Simulation summary

| Crystal | Symmetry | Theory | Theoretical absorption edge offset above E_g [eV] | Direct-transition absorption onset at α = 10 × 10⁴ cm⁻¹ [eV] | Direct contribution to the absorption coefficient at 589 nm [per μm] | Photovoltaic efficiency limit of a 0.5 μm film from direct optical transitions [%] |
|---|---|---|---|---|---|---|
| Ag4CuF6 | P4/mnc, No. 128 | r²SCAN shifted to the HSE06 gap | 0.68 | 4.78 | 0.00 | 3.5 |